DFT results

Crystal & Symmetry & Theory & Result \\
\hline
V$_{4}$Mo$_{2}$Ga$_{3}$C$_{3}$ & C2/c & r2SCAN & density of states at the Fermi level 0.53 per eV per atom \\
AgCdSeF & P4/nmm & PBEsol & D(E) averaged from about 0.2 eV below to about 0.2 eV above E$_{F}$ 0.126 states/eV per atom \\